Task: estimate the r2SCAN+rVV10 result for a-(HfO₂)₀.₁(TeO₂)₀.₉ (remark: a learned potential made the glass).
Answer: average Born dynamical charge of hafnium 5.56 e, average Born dynamical charge of oxygen -2.19 e and average Born dynamical charge of tellurium 4.27 e

Q: What does r2SCAN+rVV10 give for a-As₃₂Te₂₉Se₃₉ (at.%) (remark: a learned potential made the glass)?
A: The average Born dynamical charge of arsenic is 1.62 e, the average Born dynamical charge of selenium is -1.31 e and the average Born dynamical charge of tellurium is -0.01 e.